At the r2SCAN meta-GGA level, TiFeAs in I4/mmm shows a unit cell volume of 173.0 Å³, a number of formula units Z of 4 and a volume per atom of 14.42 Å³.
According to GGA-PBEsol, L21 MnFe2Al (remark: not the ground state) has a unit cell volume (Z = 4) of 177.6 Å³ and a volume per atom of 11.10 Å³.
At the GGA-PBE level, Na8SeS3 in Pm-3m shows a unit cell volume of 292.8 Å³ and a number of formula units Z of 1.
At the r²SCAN+rVV10 level, ZnGaAl2 in R-3m shows a unit cell volume (hexagonal axes, Z = 6) of 382.3 Å³.
At the GGA-PBE level, HgZnSTe in R3m shows a unit cell volume (hexagonal axes) of 676.9 Å³ and a number of formula units Z of 6.
At the rVV10 level, C6H6ClN in P21/m shows a unit cell volume (28 atoms) of 295.3 Å³ and a volume per atom of 10.55 Å³.
At the PBE+D3(BJ) level, BiNbTe3Se in Pmn21 shows a unit cell volume (12 atoms) of 346.7 Å³ and a volume per atom of 28.89 Å³.
According to r2SCAN meta-GGA, MnPtSi in Pnma has a unit cell volume of 173.9 Å³, a number of atoms in the cell of 12 and a volume per atom of 14.49 Å³.
According to GGA-PBEsol, TiWPtAl3 in Amm2 has a unit cell volume (Z = 2) of 178.8 Å³.
According to DFT-LDA, CoNi2 in P-3m1 has a unit cell volume (3 atoms) of 30.31 Å³ and a volume per atom of 10.10 Å³.
At the r²SCAN+rVV10 level, GaAlGe5O13 in P-1 shows a unit cell volume (Z = 2) of 370.0 Å³.
According to r2SCAN meta-GGA, AgMgPt2O6 in Cmmm has a unit cell volume of 230.2 Å³ and a number of atoms in the cell of 20.
At the GGA-PBE level, In4P2AsSb in Pmm2 shows a unit cell volume (8 atoms) of 236.7 Å³ and a volume per atom of 29.59 Å³.
According to HSEsol, Cs2AgScBr6 in Fm-3m has a unit cell volume of 1294 Å³ and a number of formula units Z of 4.
At the HSE06 hybrid DFT level, Rh2O3(II)-type In2O3 shows a unit cell volume (20 atoms) of 245.3 Å³.
According to r2SCAN meta-GGA, BaCaAs2 in P-6m2 has a unit cell volume (4 atoms) of 126.2 Å³ and a volume per atom of 31.55 Å³.
According to DFT-LDA, MgCdTe2 in R3m has a unit cell volume (hexagonal axes) of 399.9 Å³ and a number of formula units Z of 3.
According to revPBE+D3, Ti4Ni2O in Fd-3m has a unit cell volume of 1375 Å³, a number of formula units Z of 16 and a volume per atom of 12.28 Å³.
According to PBEsol+D3(BJ), Na3SbO4 in I-43m has a unit cell volume of 203.1 Å³, a number of formula units Z of 2 and a volume per atom of 12.69 Å³.
At the DFT-LDA level, PbGe3Se4 in Pm shows a unit cell volume of 184.7 Å³ and a number of atoms in the cell of 8.
According to DFT-LDA, LaYP2 in P4/mmm has a unit cell volume of 95.79 Å³, a number of formula units Z of 1 and a volume per atom of 23.95 Å³.
According to r2SCAN meta-GGA, RbZn2BO3F2 in R32 has a unit cell volume (hexagonal axes) of 433.6 Å³ and a number of atoms in the cell of 27.
According to r2SCAN meta-GGA, Li2SiS3 in Cmc21 has a unit cell volume (Z = 4) of 467.9 Å³ and a volume per atom of 19.50 Å³.
At the r2SCAN meta-GGA level, LuBiO2 in R-3m shows a unit cell volume (hexagonal axes, 12 atoms) of 211.6 Å³.